## tetragonal Ag1 Ni1 Zr4 (space group P4/mcc, #124)
DFT-r2SCAN results
CIELAB lightness L*: 81
a* (CIELAB colour): 4
CIELAB b*: 5
C*: 7

## Cu3Ga4 (space group C2/m)
DFT-r2SCAN results
CIELAB lightness L*: 88
a* (CIELAB colour): -1
CIELAB b*: -3
C*: 3